Computed values

compound & symmetry & functional & remark & net moment [μB/atom] \\
\hline
monoclinic Ba₅Pa₃O₁₂ & P2₁/c, monoclinic & r2SCAN meta-GGA & the magnetic order is undecided & 0.1 \\